Simulation summary

Pb2Cd2SnSe5 (R-3m) by DFT-PBEsol → unit-cell volume (hexagonal axes) 764.2 Å³, number of atoms in the cell 30, volume per atom 25.47 Å³
FeCoPtNi (Pmmm) by DFT (LDA) → unit-cell volume (Z = 1) 46.19 Å³, volume per atom 11.55 Å³
Sr2ZnTeO6 (C2/m, #12) by PET-OMat-S (machine-learned potential) → unit-cell volume (20 atoms) 261.8 Å³, volume per atom 13.09 Å³
intermetallic Ti3Al4 (C2/m, #12) by DFT-PBEsol → unit-cell volume (Z = 2) 222.4 Å³
Ba2Mg4Si3GeO14 (Pm, #6) by MACE-MPA-0 (machine-learned potential) → unit-cell volume 357.4 Å³, number of formula units Z 1, volume per atom 14.89 Å³
lithium rhodium hydride (LiRh3H8) (Pm-3m, #221) by DFT-PBEsol → unit-cell volume 79.68 Å³, number of atoms in the cell 12, volume per atom 6.640 Å³
CaCdS2 (R-3m) by r2SCAN+rVV10 → unit-cell volume (hexagonal axes) 256.6 Å³, number of formula units Z 3, volume per atom 21.38 Å³
Eu3HgO (Pm-3m) by DFT-r2SCAN → unit-cell volume (5 atoms) 125.3 Å³
Fe2PCl (P4mm) by rev-vdW-DF2 → unit-cell volume 66.97 Å³, number of formula units Z 1
W2NiRu (P4/mmm) by DFT-r2SCAN → unit-cell volume 55.56 Å³, number of atoms in the cell 4
cubic perovskite LaCuO3 by DFT-HSE06 → unit-cell volume (Z = 1) 56.30 Å³
half-Heusler MgLiN by DFT-PBEsol → unit-cell volume (12 atoms) 122.4 Å³
magnesium zinc oxide (Mg2ZnO3) (Cmc21, #36) by DFT-r2SCAN → unit-cell volume 283.2 Å³, number of atoms in the cell 24
intermetallic HgPt5Pd2 (I4/mmm, #139) by SOGGA11 → unit-cell volume (16 atoms) 251.2 Å³, volume per atom 15.70 Å³
TlCuS (P4/nmm) by r2SCAN+rVV10 → unit-cell volume 122.8 Å³, number of atoms in the cell 6
intermetallic FeCo3Al4 (P4/mmm, #123) by DFT-r2SCAN → unit-cell volume 93.28 Å³, number of atoms in the cell 8
CoPt3Cu4 (P-1) by DFT-r2SCAN → unit-cell volume 105.5 Å³, number of formula units Z 1
HfTa2SiGe (Pmc21, #26) by DFT-HSE06 → unit-cell volume 166.3 Å³, number of formula units Z 2
GaTeH (P1, #1) by PET-OMat-S+D3(BJ) (machine-learned potential) → unit-cell volume (6 atoms) 148.2 Å³
NbFeNiSi2 (I-4m2) by DFT-PBEsol → unit-cell volume 126.5 Å³, number of formula units Z 2, volume per atom 12.65 Å³
K3Ta2AsSe11 (Cc, #9) by MS2 → unit-cell volume (Z = 4) 1948 Å³
yttrium silicide (Y4Si3) (I-43d, #220) by r2SCAN+rVV10 → unit-cell volume 674.5 Å³, number of atoms in the cell 28, volume per atom 24.09 Å³
Lu4SeS3 (Pm-3m, #221) by DFT-HSE06 → unit-cell volume 161.2 Å³, number of formula units Z 1, volume per atom 20.15 Å³
TiFeCoGe (R-3m) by DFT-r2SCAN → unit-cell volume (hexagonal axes) 293.0 Å³, number of atoms in the cell 24
intermetallic TiCuZnAl (F-43m, #216) by rev-vdW-DF2 → unit-cell volume 229.4 Å³, number of atoms in the cell 16
L12 VNi3 (Pm-3m) by DFT-r2SCAN → unit-cell volume (Z = 1) 44.00 Å³, volume per atom 11.00 Å³
Zn2OS (Pmmn, #59) by SevenNet-0 (machine-learned potential) → unit-cell volume (Z = 2) 110.6 Å³
gamma-copper monochloride by DFT-r2SCAN → unit-cell volume 153.5 Å³, number of formula units Z 4
Ga3In4As4Sb3 (R3m, #160) by MACE-MPA-0 (machine-learned potential) → unit-cell volume (hexagonal axes, Z = 3) 1249 Å³
Pt3AuZn4 (P4/mmm) by DFT-PBEsol → unit-cell volume 114.7 Å³, number of atoms in the cell 8
nickel uranium oxide (NiUO4) (Imma, #74) by r2SCAN+U+rVV10 → unit-cell volume 285.6 Å³, number of formula units Z 4
hafnium(II) chloride (P63/mmc, #194) by r2SCAN+D4 → unit-cell volume 127.0 Å³, number of formula units Z 2, volume per atom 21.17 Å³